{"compound": "BaLaRu2Ge2", "space_group": "#99", "method": "r2SCAN", "reflectance trough wavelength [nm]": 440, "R_min at the reflectivity dip [%]": 38}
{"compound": "Ca5CuZn4", "space_group": "#123", "method": "r2SCAN", "reflectance trough wavelength [nm]": 600, "R_min at the reflectivity dip [%]": 44}
{"compound": "Cu2Ge", "space_group": "#129", "method": "r2SCAN", "reflectance trough wavelength [nm]": 480, "R_min at the reflectivity dip [%]": 46}
{"compound": "Ti2NbGa4", "space_group": "#139", "method": "r2SCAN", "reflectance trough wavelength [nm]": 420, "R_min at the reflectivity dip [%]": 42}
{"compound": "Y4Sc", "space_group": "#139", "method": "r2SCAN", "reflectance trough wavelength [nm]": 390, "R_min at the reflectivity dip [%]": 44}
{"compound": "Sc3Co2Al", "space_group": "#123", "method": "r2SCAN", "reflectance trough wavelength [nm]": 720, "R_min at the reflectivity dip [%]": 44}
{"compound": "Sr2MgGa4Ge3", "space_group": "P-4m2", "method": "r2SCAN", "reflectance trough wavelength [nm]": 400, "R_min at the reflectivity dip [%]": 56}
{"compound": "YbOs2P2", "space_group": "#139", "method": "r2SCAN", "reflectance trough wavelength [nm]": 580, "R_min at the reflectivity dip [%]": 38}
{"compound": "SmH2", "space_group": "Fm-3m", "method": "r2SCAN", "reflectance trough wavelength [nm]": 750, "R_min at the reflectivity dip [%]": 1}
{"compound": "Co2NiPt", "space_group": "#119", "method": "r2SCAN", "reflectance trough wavelength [nm]": 600, "R_min at the reflectivity dip [%]": 64}
{"compound": "ScVP", "space_group": "#129", "method": "r2SCAN", "reflectance trough wavelength [nm]": 480, "R_min at the reflectivity dip [%]": 43}
{"compound": "Cs7Au5H2", "space_group": "#71", "method": "r2SCAN", "reflectance trough wavelength [nm]": 600, "R_min at the reflectivity dip [%]": 7}
{"compound": "Ti8PtAu3", "space_group": "P4/mmm", "method": "r2SCAN", "reflectance trough wavelength [nm]": 600, "R_min at the reflectivity dip [%]": 57}
{"compound": "Ba2Pt4SnBi3", "space_group": "#115", "method": "r²SCAN+rVV10", "reflectance trough wavelength [nm]": 740, "R_min at the reflectivity dip [%]": 52}
{"compound": "DyCuSb2", "space_group": "P4/nmm", "method": "r2SCAN", "reflectance trough wavelength [nm]": 470, "R_min at the reflectivity dip [%]": 46}
{"compound": "Y5PS5", "space_group": "#12", "method": "r2SCAN", "reflectance trough wavelength [nm]": 610, "R_min at the reflectivity dip [%]": 5}